Computed values

formula, symmetry, method, result
Li-Ni-Cd-In compound LiNiCdIn, No. 216, PET-OMat-S (machine-learned potential), cell volume V (Z = 4) 259.6 Å³
FeAsI, No. 31, SevenNet-0 (machine-learned potential), cell volume V 116.4 Å³; number of formula units Z 2; volume per atom 19.40 Å³
scandium thallium carbide ScTl3C3, No. 194, PBEsol, cell volume V 233.0 Å³; number of formula units Z 2
Au-Ag-Cu-Sn compound Au2AgCu2Sn, No. 115, r2SCAN, cell volume V (6 atoms) 114.8 Å³
cesium copper gold iodide Cs2CuAuI6, No. 139, r²SCAN+rVV10, cell volume V 780.6 Å³; number of formula units Z 2
B33 ZrNi, Cmcm, PBEsol, cell volume V (8 atoms) 129.2 Å³
tantalum aluminum carbide Ta4Al3C6, No. 194, PBEsol, cell volume V (Z = 2) 286.4 Å³
TlMoH2Cl8, P-1, r²SCAN+U+rVV10, cell volume V 273.2 Å³; number of atoms in the cell 12
Gd2Te2Se, R-3m, r2SCAN, cell volume V (hexagonal axes) 510.5 Å³; number of formula units Z 3; volume per atom 34.03 Å³
Ti-Ga-Al compound TiGa2Al3, No. 115, HSE06, cell volume V 100.8 Å³; number of atoms in the cell 6
Mg-Y-Rh-Ga compound MgYRh2Ga2, No. 164, LDA, cell volume V (Z = 1) 100.3 Å³
CS2, No. 62, rVV10, cell volume V 299.9 Å³; number of atoms in the cell 12
Ca4In3Ga, P4/mmm, r2SCAN, cell volume V 218.6 Å³; number of formula units Z 1
TaNb3As4O4, No. 8, HSE06, cell volume V 477.0 Å³; number of formula units Z 2
Tm2ZnS4, Pnma, PBEsol, cell volume V (28 atoms) 629.7 Å³; volume per atom 22.49 Å³
rubidium nickel telluride Rb2NiTe2, No. 71, PET-MAD-S 1.6 (machine-learned potential), cell volume V 335.4 Å³; number of atoms in the cell 10